Calculated properties

Compound  Space group  Functional  Result
wurtzite GaSb  P63mc  PET-MAD-S 1.6 (machine-learned potential)  unit cell volume (4 atoms) 115.7 Å³; volume per atom 28.91 Å³
BaPd3Ge2  P6/mmm  r2SCAN  unit cell volume (Z = 1) 119.0 Å³
TcN  F-43m  r²SCAN+rVV10  unit cell volume (Z = 4) 93.84 Å³
Zr6WRe2  Cmcm  revTPSS  unit cell volume 700.6 Å³; number of formula units Z 4
Li2CdGeSe4  I-42m  SevenNet-l3i5+D3(BJ) (machine-learned potential)  unit cell volume 383.0 Å³; number of atoms in the cell 16
spinel MgRh2O4  -  r²SCAN+rVV10  unit cell volume 618.8 Å³; number of formula units Z 8; volume per atom 11.05 Å³
LiNi3O4  Pm-3m  r²SCAN+U  unit cell volume 68.96 Å³; number of atoms in the cell 8
chalcopyrite AgInS2  -  r2SCAN  unit cell volume 393.9 Å³; number of formula units Z 4
BaSm2Ti4O12  Pm  PBE  unit cell volume (171 atoms) 2144 Å³
V3Al  P4/mmm  r2SCAN  unit cell volume (4 atoms) 55.00 Å³; volume per atom 13.75 Å³
MgIn  C2/m  PBEsol  unit cell volume (8 atoms) 183.4 Å³
SrB2O3F2  P31m  r²SCAN+rVV10  unit cell volume 77.58 Å³; number of atoms in the cell 8
SrPdGa3  I4mm  r²SCAN-L  unit cell volume (Z = 2) 207.1 Å³
CdHfTeO6  P-31c  r²SCANh  unit cell volume 217.8 Å³; number of atoms in the cell 18
Ba2SrSn3O9  Cmmm  PBE  unit cell volume 429.6 Å³; number of formula units Z 2
Ho2Te5  Cmcm  r²SCAN+rVV10  unit cell volume (Z = 4) 813.7 Å³
VCo3Zn2  P4/mmm  HSEsol  unit cell volume (6 atoms) 66.53 Å³
Ti3WC4  P6_3/mmc  r2SCAN  unit cell volume (16 atoms) 161.9 Å³; volume per atom 10.12 Å³
HfMoNi2Ge4  P4mm  PET-OMat-S (machine-learned potential)  unit cell volume 121.7 Å³; number of atoms in the cell 8; volume per atom 15.21 Å³
In3AlAs4  R3m  PBEsol  unit cell volume (hexagonal axes, 24 atoms) 644.2 Å³
GeSiS4  I-4  r2SCAN  unit cell volume (12 atoms) 278.4 Å³; volume per atom 23.20 Å³
Mo2Co3Si4  Imm2  MACE-MPA-0 (machine-learned potential)  unit cell volume (Z = 2) 252.0 Å³
Ti2V3Cu  R-3m  PBEsol  unit cell volume (hexagonal axes, Z = 3) 252.1 Å³
In2HfZrSi2  P-3m1  PBE  unit cell volume (6 atoms) 117.0 Å³